DFT results

formula; space group; method; remark; magnetic moment [μB/formula unit]
SrFeSO₂; No. 123; DFT (LDA); another spin order may be lower; 3.45
AgPtMnF₆; No. 9; PBE+U; -; 0.00
Na₂MoCl₄; No. 123; r2SCAN+rVV10; -; 0.00
Fe₃SnSe₂; No. 194; r2SCAN+rVV10; another spin order may be lower; 7.57
FeB; Cmcm; DFT (PBEsol); -; 1.41
Ca₂Fe₂Cu; No. 71; AM05; not the ground state; 4.28
Co₂TiWO₈; No. 38; DFT (PBEsol); not the ground state; 7.65
Ti₂AlGe₃; No. 38; DFT (r2SCAN); -; 0.00
Ba₂Ga₂Rh₂F₃; No. 129; DFT (r2SCAN); -; 0.00
Bi(SeO3)Cl; Pnma; r2SCAN+rVV10; -; 0.00
Y₂TeSeS; No. 160; r2SCAN+rVV10; -; 0.00
PrCd₃; No. 225; DFT (PBEsol); 4f moments left out; 0.00
La3MgN; Pm-3m; r2SCAN+rVV10; -; 0.00
MoBe3Cd4Sn8P16; I-4; DFT (r2SCAN); -; 0.00
TiNb₂O₄; No. 1; r2SCAN+U; -; 0.00
Nb₅Ga₄; No. 193; DFT (r2SCAN); -; 0.00